{"compound": "LiLaTiO4", "space_group": "No. 129", "method": "DFT-r2SCAN", "average on-site IFC (Li) [N/m]": 63, "average on-site IFC (La) [N/m]": 204, "average on-site IFC (Ti) [N/m]": 442, "average on-site IFC (O) [N/m]": 182}
{"compound": "Cd5S2Se3", "space_group": "No. 119", "method": "PET-OMat-S (machine-learned potential)", "lattice thermal conductivity (κxx + κyy + κzz)/3 at 300 K [W/(m·K)]": 9.066, "phonon thermal conductivity κph in the plane normal to c at 300 K [W/(m·K)]": 9.944, "mean κ_lat of the monoisotopic crystal at T = 300 K [W/(m·K)]": 9.272}
{"compound": "cubic PtAl(100)/cubic CaO(100) interface", "method": "r2SCAN+rVV10", "minimum atom–atom distance between film and substrate [Å]": 1.93, "interface dipole Δ [eV]": 2.99}
{"compound": "tetragonal cesium azide", "space_group": "No. 140", "method": "HISS+SOC", "calculated Eg [eV]": 6.0}